Calculated properties

crystal	space group	theory	calculated energy gap [eV]
rhombohedral AgIn12Bi6	R-3	PBEsol	0.00